Simulation summary

Within r²SCAN, triclinic BaAlSi₅O₂N₇ in No. 1 (remark: signs depend on the cell's orientation) is found to have an e31 component of the piezoelectric stress tensor of -0.14 C m⁻², an e32 component of the piezoelectric stress tensor of 0.10 C m⁻², an e33 component of the piezoelectric stress tensor of -0.28 C m⁻², an e34 component of the piezoelectric stress tensor of 0.07 C m⁻², an e35 component of the piezoelectric stress tensor of 0.17 C m⁻² and an e36 component of the piezoelectric stress tensor of -0.33 C m⁻².
trigonal La₆FeSn₂S₁₄ in No. 143 was studied in r2SCAN and HSE06 (remark: signs depend on the cell's orientation), where its e11 component of the piezoelectric stress tensor equals 0.01 C m⁻², its e14 component of the piezoelectric stress tensor equals -0.02 C m⁻², its e15 component of the piezoelectric stress tensor equals 0.10 C m⁻², its e22 component of the piezoelectric stress tensor equals 0.03 C m⁻², its e31 component of the piezoelectric stress tensor equals 0.55 C m⁻² and its e33 component of the piezoelectric stress tensor equals -1.33 C m⁻².